Calculated properties

YRh4ZnAl2 (P4/mmm); r2SCAN; product of resistivity and electron mean free path along the least favourable axis: 26.1 ×10⁻¹⁶ Ω m²
RhIr2Zn5 (I4/mmm); r2SCAN; product of resistivity and electron mean free path along the least favourable axis: 21.3 ×10⁻¹⁶ Ω m²
Ti7Ga3 (C2/m); r2SCAN; product of resistivity and electron mean free path along the least favourable axis: 52.7 ×10⁻¹⁶ Ω m²
La2Ni4RhSi3 (P-4m2); r2SCAN; product of resistivity and electron mean free path along the least favourable axis: 34.5 ×10⁻¹⁶ Ω m²